{"formula": "ScCu2Sn2", "sg": "I4/mmm", "xc": "DFT-r2SCAN", "abs(C_Q) for Cu [MHz]": 1.28, "highest NQR transition frequency for Cu [MHz]": 0.642, "EFG tensor eigenvalue V_zz for Sn [×10²¹ V/m²]": 7.25, "EFG asymmetry parameter η at the Sn site": 0.00}
{"formula": "AlRh₂Ti₆", "sg": "C2/m, no. 12", "xc": "DFT-r2SCAN", "46 component of the elastic stiffness tensor in Voigt notation [GPa]": -5.8}
{"formula": "SrRu3O12", "sg": "R3c", "case": "(0001) surface, ending in 3 O over 3 O and 3 Ru", "xc": "DFT-r2SCAN", "electron work function [eV]": 6.12}
{"formula": "Cu₂BiLaO₂Se₂", "sg": "P4mm, no. 99", "xc": "DFT-r2SCAN", "electron effective mass m* [m₀]": 0.21}
{"formula": "KICl2", "sg": "R-3m", "case": "on the lattice of RbICl2", "xc": "DFT-HSE06", "calculated smallest direct gap [eV]": 3.660}
{"formula": "Sn₄In₂NiY₂", "sg": "Cmmm, no. 65", "xc": "DFT-r2SCAN", "first-neighbor distance r(Ni–In) [Å]": 2.67, "first-neighbor distance r(Ni–Sn) [Å]": 2.67, "d_NN(Sn–Sn) [Å]": 2.98, "first-neighbor distance r(Y–Sn) [Å]": 3.14}
{"formula": "tetragonal YSi₂(103)/monoclinic ScAl₃N₄(010) [wurtzite (11-20)]", "xc": "r2SCAN+rVV10", "remark": "this method failed a lab check: work of separation", "interface separation energy [J m⁻²]": 1.38}
{"formula": "TlTa3O6(SeO3)2", "sg": "P-3m1", "xc": "r2SCAN shifted to the HSE06 gap", "zero-frequency electronic refractive index": 2.02, "high-frequency relative permittivity": 4.07, "refractive index at a wavelength of 589 nm": 2.07, "long-wavelength birefringence": 0.165, "Δn at 589 nm": 0.184, "Abbe coefficient": 26}
{"formula": "Ga₂Ru₃Hf(101̄0) surface", "sg": "P3̄m1, no. 164", "xc": "DFT-r2SCAN", "surface energy per unit area [J m⁻²]": 2.38}
{"formula": "ZnMg₄O₅", "sg": "C2/m, no. 12", "xc": "DFT-r2SCAN", "ω_LO,max [1/cm]": 693}
{"formula": "PbRb₂Te₂", "sg": "P2₁/c, no. 14", "xc": "r2SCAN+rVV10", "EFG tensor eigenvalue V_zz for Pb [×10²¹ V/m²]": -23.0, "EFG asymmetry parameter η at the Pb site": 0.87}
{"formula": "Ga₂Ta₄N(100) surface", "sg": "Pbam, no. 55", "case": "10.8 Å film", "xc": "DFT-HSE06", "remark": "doubtful: it includes the strain energy of another functional's geometry", "surface energy per unit area [J m⁻²]": 2.84}
{"formula": "Sr₂Nb₂O₇ (strontium pyroniobate)", "sg": "Cmc2₁, no. 36", "case": "p-type transport", "xc": "r2SCAN with spin–orbit coupling", "600 K Seebeck coefficient when doped to 1e+18 carriers per cubic centimeter [uV/K]": 769, "600 K Seebeck coefficient when doped to 1e+19 carriers per cubic centimeter [uV/K]": 571, "600 K Seebeck coefficient when doped to 1e+20 carriers per cubic centimeter [uV/K]": 373, "600 K Seebeck coefficient when doped to 1e+21 carriers per cubic centimeter [uV/K]": 182}
{"formula": "ZnRh₄Y₂Ge₃", "sg": "P4̄m2, no. 115", "xc": "DFT-r2SCAN", "real part of the dielectric function at 633 nm": -1.7, "imaginary relative permittivity (2nk) at 633 nm": 16}
{"formula": "ZnPt₈Fe₂", "sg": "C2/m, no. 12", "xc": "DFT-r2SCAN", "magnetic moment [μB per atom]": 0.80}
{"formula": "kotulskite (palladium monotelluride)", "case": "compare: mixture", "xc": "PBEsol against the same mixture relaxed again", "ΔE vs. competing-phase mixture (PBEsol) [meV atom⁻¹]": 2}
{"formula": "La3Zn2", "sg": "I4/mmm", "xc": "DFT-r2SCAN", "calculated density [g cm⁻³]": 6.34, "energy relative to the most stable decomposition products [meV atom⁻¹]": 4, "cohesive energy E_c [eV atom⁻¹]": 3.22, "electronic density of states at the Fermi level N(E_F) [per eV per atom]": 0.88}
{"formula": "Pm-3m Mg3NF3(100) on R-3m TlSbTe2(10-14)", "xc": "r2SCAN+rVV10", "interface separation energy [J m⁻²]": 0.48, "shortest film–substrate distance [Å]": 2.19, "interfacial dipole shift [eV]": -1.02}
{"formula": "orthorhombic perovskite bismuth indate(001) surface", "sg": "Pna2₁, no. 33", "xc": "DFT-r2SCAN", "remark": "may be polar", "surface energy per unit area [J m⁻²]": 0.90}
{"formula": "Hf₆O", "sg": "R3̄, no. 148", "xc": "DFT-r2SCAN", "ε_2^inter(3 eV)": 18, "ε_2^inter(5 eV)": 6.7}
{"formula": "BeHg₃S₄", "sg": "I4̄2m, no. 121", "xc": "DFT-r2SCAN", "calculated Kane energy E_P of the lowest direct interband transition [eV]": 4.77}
{"formula": "BaMg2", "sg": "P63/mmc", "case": "neutral Mg vacancy (12-fold site), 36-atom cell", "xc": "vdW-DF3-opt2", "D(E) averaged from about 0.4 eV below to about 0.4 eV above E_F [states/eV per atom]": 0.864}
{"formula": "SnAu₂Te", "sg": "P2₁/m, no. 11", "xc": "r2SCAN+rVV10", "width of the photon-energy range with hyperbolic dispersion [eV]": 0.46, "⟨ε_2^inter⟩ (800–2500 nm)": 34}
{"formula": "Al₁₂Ir₇La₂", "sg": "P6̄, no. 174", "xc": "DFT-r2SCAN", "σ_abs/V for a small spherical nanoparticle in water at λ = 400–700 nm [μm²/μm³]": 13, "σ_abs/V for a small spherical nanoparticle in water at λ = 700–1350 nm [μm²/μm³]": 4.1}